AgKO (space group P4/nmm) | HSE06 | minimum optical phonon frequency ω_min at the Γ point (imaginary modes negative): -107.9 1/cm
ZnAg3 (space group Pm-3m) | rMS-RPBEl | N(E) within ~0.2 eV of E_F: 0.269 states/eV per atom | mean Fermi velocity ⟨v_F⟩: 12.50 10⁵ m/s
CaO2 (space group I4/mmm) | r2SCAN | mean optical dielectric constant: 3.20
CrTi3Se8 (space group R-3m) | r2SCAN+rVV10 | interlayer slip barrier per unit area: 2.93 meV Å⁻² | interlayer slip barrier (harder-to-shear interface if there are two): 2.93 meV Å⁻²